## Hg0.625Cd0.375Se0.9375Te0.0625/MgSeTe (56.25% Te) heterojunction on a (001) GaSb substrate
HSE06+SOC results
CBO (MgSe0.4375Te0.5625 − Hg0.625Cd0.375Se0.9375Te0.0625): 2.164 eV
VBO (Hg0.625Cd0.375Se0.9375Te0.0625 − MgSe0.4375Te0.5625): 0.414 eV
computed Eg(Hg0.625Cd0.375Se0.9375Te0.0625): 0.236 eV
computed Eg(MgSe0.4375Te0.5625): 2.814 eV

## Si/Si0.71875Ge0.28125 on Si0.75Ge0.25(001)
HSE06+SOC results
CBO (Si0.71875Ge0.28125 − Si): 0.229 eV
VBO (Si − Si0.71875Ge0.28125): -0.175 eV
computed Eg(Si): 0.961 eV
computed Eg(Si0.71875Ge0.28125): 1.016 eV

## In0.5Al0.5As0.875P0.125/InGaP (93.75% In) heterojunction on a (001) InP substrate
HSE06+SOC results
CBO (In0.9375Ga0.0625P − In0.5Al0.5As0.875P0.125): -0.269 eV
VBO (In0.5Al0.5As0.875P0.125 − In0.9375Ga0.0625P): 0.128 eV
computed Eg(In0.5Al0.5As0.875P0.125): 1.506 eV
computed Eg(In0.9375Ga0.0625P): 1.365 eV

## InGaP (50% In)/AlAsP (25% P) heterojunction on a (001) GaAs substrate
HSE06+SOC results
CBO (AlAs0.75P0.25 − In0.5Ga0.5P): -0.168 eV
VBO (In0.5Ga0.5P − AlAs0.75P0.25): 0.169 eV
computed Eg(In0.5Ga0.5P): 1.940 eV
computed Eg(AlAs0.75P0.25): 1.941 eV

## In0.6875Al0.3125As0.9375Sb0.0625/InAs heterojunction on a (110) InAs substrate
HSE06+SOC results
CBO (InAs − In0.6875Al0.3125As0.9375Sb0.0625): -0.296 eV
VBO (In0.6875Al0.3125As0.9375Sb0.0625 − InAs): -0.011 eV
computed Eg(In0.6875Al0.3125As0.9375Sb0.0625): 0.607 eV
computed Eg(InAs): 0.300 eV

## Zn0.5Mg0.5Se0.75Te0.25/ZnMgSe (50% Zn) heterojunction on a (001) Zn0.5Mg0.5Se substrate
HSE06+SOC results
CBO (Zn0.5Mg0.5Se − Zn0.5Mg0.5Se0.75Te0.25): -0.0624 eV
VBO (Zn0.5Mg0.5Se0.75Te0.25 − Zn0.5Mg0.5Se): 0.540 eV
computed Eg(Zn0.5Mg0.5Se0.75Te0.25): 2.39 eV
computed Eg(Zn0.5Mg0.5Se): 2.86 eV

## Al0.0625Ga0.9375As0.3125P0.6875/AlP heterojunction on a (001) GaP substrate
HSE06+SOC results
CBO (AlP − Al0.0625Ga0.9375As0.3125P0.6875): -0.570 eV
VBO (Al0.0625Ga0.9375As0.3125P0.6875 − AlP): 0.830 eV
computed Eg(Al0.0625Ga0.9375As0.3125P0.6875): 1.945 eV
computed Eg(AlP): 2.204 eV

## AlAs0.5P0.25Sb0.25/MgSSe (43.75% Se) heterojunction on a (110) GaAs substrate
HSE06+SOC results
remark: this method failed a lab check: barrier for electrons
CBO (MgS0.5625Se0.4375 − AlAs0.5P0.25Sb0.25): 0.318 eV

## GaN/InAlN (12.5% In) heterojunction on a (0001) AlN substrate
HSE06+SOC results
CBO (In0.125Al0.875N − GaN): 0.595 eV
computed Eg(GaN): 3.325 eV
computed Eg(In0.125Al0.875N): 4.462 eV

## KSbO3/KNb0.75Sb0.25O3 on SrTiO3(001)
a dielectric-dependent hybrid+SOC results
remark: this method failed a lab check: barrier for electrons
CBO (KNb0.75Sb0.25O3 − KSbO3): 2.01 eV

## In0.3125Al0.6875N/Al0.5Ga0.5N on GaN(0001)
HSE06+SOC results
CBO (Al0.5Ga0.5N − In0.3125Al0.6875N): 0.803 eV
computed Eg(In0.3125Al0.6875N): 2.908 eV
computed Eg(Al0.5Ga0.5N): 4.121 eV

## In0.5Al0.125Ga0.375As/In0.4375Al0.5625As on InP(001)
HSE06+SOC results
CBO (In0.4375Al0.5625As − In0.5Al0.125Ga0.375As): 0.491 eV
VBO (In0.5Al0.125Ga0.375As − In0.4375Al0.5625As): 0.212 eV
computed Eg(In0.5Al0.125Ga0.375As): 0.825 eV
computed Eg(In0.4375Al0.5625As): 1.53 eV

## KTaO3/Sr0.5Pb0.5Hf0.5Ge0.5O3 heterojunction on a (001) SrTiO3 substrate
a dielectric-dependent hybrid+SOC results
remark: this method failed a lab check: barrier for electrons
CBO (Sr0.5Pb0.5Hf0.5Ge0.5O3 − KTaO3): 1.332 eV

## InAlAs (81.25% In)/GaAsSb (43.75% Sb) heterojunction on a (001) InP substrate
HSE06+SOC results
CBO (GaAs0.5625Sb0.4375 − In0.8125Al0.1875As): 0.323 eV
VBO (In0.8125Al0.1875As − GaAs0.5625Sb0.4375): -0.384 eV
computed Eg(In0.8125Al0.1875As): 0.751 eV
computed Eg(GaAs0.5625Sb0.4375): 0.690 eV

## InGaSb (87.5% In)/InGaSb (68.75% In) heterojunction on a (001) InP0.0625Sb0.9375 substrate
HSE06+SOC results
remark: a layer has next to no gap
CBO (In0.6875Ga0.3125Sb − In0.875Ga0.125Sb): -0.041 eV
VBO (In0.875Ga0.125Sb − In0.6875Ga0.3125Sb): -0.049 eV
computed Eg(In0.875Ga0.125Sb): 0.035 eV
computed Eg(In0.6875Ga0.3125Sb): -0.055 eV

## GaP/InAlP (6.25% In) heterojunction on a (110) GaP substrate
HSE06+SOC results
CBO (In0.0625Al0.9375P − GaP): -0.588 eV
VBO (GaP − In0.0625Al0.9375P): 0.478 eV
computed Eg(GaP): 2.218 eV
computed Eg(In0.0625Al0.9375P): 2.108 eV

## SrTiO3/Ca0.5Pb0.5Sn0.5Ti0.5O3 heterojunction on a (001) Ca0.5Pb0.5Sn0.5Ti0.5O3 substrate
a dielectric-dependent hybrid+SOC results
remark: this method failed a lab check: barrier for electrons
CBO (Ca0.5Pb0.5Sn0.5Ti0.5O3 − SrTiO3): 0.857 eV

## Al0.875Ga0.125As0.875P0.125/GaAs heterojunction on a (001) GaAs substrate
HSE06+SOC results
CBO (GaAs − Al0.875Ga0.125As0.875P0.125): -0.103 eV
VBO (Al0.875Ga0.125As0.875P0.125 − GaAs): -0.557 eV
computed Eg(Al0.875Ga0.125As0.875P0.125): 1.964 eV
computed Eg(GaAs): 1.304 eV

## LaInO3/BaZrO3 heterojunction on a (001) BaZrO3 substrate
a dielectric-dependent hybrid+SOC results
remark: this method failed a lab check: barrier for electrons
CBO (BaZrO3 − LaInO3): 0.236 eV

## β-(Al0.75In0.25)2O3/β-AlGaO3 heterojunction on a (−201) β-Ga2O3 substrate
a dielectric-dependent hybrid+SOC results
CBO (β-AlGaO3 − β-(Al0.75In0.25)2O3): -0.182 eV
computed Eg(β-(Al0.75In0.25)2O3): 6.107 eV
computed Eg(β-AlGaO3): 6.054 eV

## Hg0.625Zn0.0625Cd0.3125S/ZnSe0.9375Te0.0625 on InP(001)
HSE06+SOC results
CBO (ZnSe0.9375Te0.0625 − Hg0.625Zn0.0625Cd0.3125S): 1.273 eV
VBO (Hg0.625Zn0.0625Cd0.3125S − ZnSe0.9375Te0.0625): -0.295 eV
computed Eg(Hg0.625Zn0.0625Cd0.3125S): 0.953 eV
computed Eg(ZnSe0.9375Te0.0625): 1.931 eV

## K0.5Na0.5NbO3/Sr0.5Pb0.5SnO3 heterojunction on a (001) K0.5Na0.5NbO3 substrate
a dielectric-dependent hybrid+SOC results
remark: this method failed a lab check: barrier for electrons
CBO (Sr0.5Pb0.5SnO3 − K0.5Na0.5NbO3): 0.877 eV

## ZnTe/Hg0.0625Cd0.9375S0.25Se0.75 heterojunction on a (001) ZnTe substrate
HSE06+SOC results
CBO (Hg0.0625Cd0.9375S0.25Se0.75 − ZnTe): -1.41 eV
VBO (ZnTe − Hg0.0625Cd0.9375S0.25Se0.75): 0.799 eV
computed Eg(ZnTe): 1.99 eV
computed Eg(Hg0.0625Cd0.9375S0.25Se0.75): 1.37 eV

## GaAsP (81.25% P)/InGaP (12.5% In) heterojunction on a (001) GaP substrate
HSE06+SOC results
CBO (In0.125Ga0.875P − GaAs0.1875P0.8125): -0.019 eV
VBO (GaAs0.1875P0.8125 − In0.125Ga0.875P): 0.083 eV
computed Eg(GaAs0.1875P0.8125): 2.042 eV
computed Eg(In0.125Ga0.875P): 2.106 eV